First-principles data

[r²SCAN] YSc2Hf3C5N in P1, No. 1: unit cell volume = 155.7 Å³, number of formula units Z = 1
[HSE] NaNb3O6 in Immm: unit cell volume = 473.2 Å³, number of atoms in the cell = 40